Calculated properties

Task: estimate the r²SCAN+U result for TlBiMn2O6 (R3).
Answer: unit-cell volume (hexagonal axes, 30 atoms) 360.3 Å³ and volume per atom 12.01 Å³

Task: estimate the PBE+U result for InCoBaF7 (C2/c).
Answer: unit-cell volume (Z = 4) 592.8 Å³ and volume per atom 14.82 Å³

Task: estimate the SevenNet-0 (machine-learned potential) result for Al3La2Ge (P-6m2).
Answer: volume of the conventional unit cell (6 atoms) 147.3 Å³ and volume per atom 24.55 Å³

Task: estimate the optB86b-vdW result for ScY2Ge2 (P4/mbm).
Answer: volume of the conventional unit cell (10 atoms) 225.0 Å³

Q: What does MACE-MPA-0+D3(BJ) (machine-learned potential) give for Y2Se3 (R-3c)?
A: The unit-cell volume (hexagonal axes, 30 atoms) is 846.5 Å³.

Q: What does r²SCAN+rVV10 give for MgLa2Sb4 (P-4m2)?
A: The volume of the unit cell is 213.8 Å³ and the number of atoms in the cell is 7.

Task: estimate the PET-OMAD-S (machine-learned potential) result for PdSe (Fm-3m).
Answer: unit cell volume 139.9 Å³ and number of formula units Z 4

Task: estimate the DFT-LDA result for Al2In2PAs3 (Pm).
Answer: unit-cell volume 192.9 Å³ and number of formula units Z 1

Q: What does vdW-DF3-opt2 give for In2BP3O12 (P6_3/m)?
A: The unit cell volume is 453.2 Å³, the number of formula units Z is 2 and the volume per atom is 12.59 Å³.

Task: estimate the r2SCAN meta-GGA result for InCuBaS3 (Cmcm).
Answer: volume of the conventional unit cell 532.1 Å³ and number of atoms in the cell 24

Task: estimate the r²SCAN+rVV10 result for antiperovskite InNi3N.
Answer: conventional cell volume 55.95 Å³ and number of formula units Z 1

Task: estimate the MS-B86bl result for Ga2CuMg6 (P-62m).
Answer: unit cell volume (Z = 1) 175.4 Å³

Task: estimate the r²SCAN+rVV10 result for Sc2ZrTe4 (C2/m).
Answer: unit-cell volume (14 atoms) 396.2 Å³

Task: estimate the r2SCAN meta-GGA result for K2NpB2O6 (R-3m).
Answer: cell volume V (hexagonal axes) 464.6 Å³ and number of formula units Z 3

Task: estimate the DFT (PBE) result for Mo2TiN3 (P6_3/mmc).
Answer: cell volume V (12 atoms) 119.2 Å³ and volume per atom 9.934 Å³

Q: What does r2SCAN meta-GGA give for Hg3BeTe4 (P-43m)?
A: The unit cell volume is 254.3 Å³ and the number of formula units Z is 1.